Task: estimate the DFT (r2SCAN) result for monoclinic NaLiV$_2$O$_6$ in C2/c.
Answer: isotope-pure κ$_{ph}$ at room temperature, averaged over directions (BTE, r2SCAN) 2.57 W m-1 K-1 and τ$_{4ph}$⁻¹/τ$_{tot}$⁻¹ for heat-carrying modes (r2SCAN-BTE, T = 300 K) 23 %

Task: estimate the DFT (PBE) result for B19 WIr in Pmma ((001) biaxial strain, ε = +0.75%).
Answer: density of electronic states g(E) within roughly 0.2 eV on either side of the Fermi level 0.627 states/eV per atom, avg. Fermi velocity v$_F$ 5.699 10⁵ m/s, E(ε) − E(0) 3.543 meV/atom and mean in-plane stress σ$_∥$ (positive = tensile) 5.032 GPa

Q: What does DFT (r2SCAN) give for tetragonal SrCoRhSi$_2$ in P4/nmm?
A: The maximum on-site magnetic moment is 0.52 μ_B, the magnetisation μ$_{0M}$ is 0.05 T, the abs((N_↑ − N_↓)/(N_↑ + N_↓)) at E$_F$ is 20 % and the lowest energy among non-FM spin configurations, referenced to FM is 0.0 meV per magnetic atom.

Q: What does DFT (PBE) give for Cs4PbSe3 in Cm?
A: The calculated band-gap energy is 1.78 eV.